First-principles data

compound	symmetry	method	remark	formation energy [eV/atom]	observed
orthorhombic bismuth tantalate	-	r2SCAN meta-GGA	-	-2.4	-
lanthanum oxytelluride	No. 139	HSE06 hybrid DFT	-	-3.2	-
Al8Cu4Zr	No. 139	DFT (PBE)	-	-0.3	-
indium(III) chloride	No. 167	r2SCAN+rVV10	-	-1.4	InCl3 (C2/m): formation enthalpy -537 kJ/mol (298 K)
TiZrHf2O8	No. 65	LAK	doubtful: it includes the strain energy of another functional's geometry	-3.8	-
Cs3CoS3	C2/c	r2SCAN meta-GGA	-	-1.1	-
CaAl2C2	P-3m1	r2SCAN meta-GGA	-	-0.4	-
RhO(OH)	Pmn21	r2SCAN+rVV10	-	-1.1	-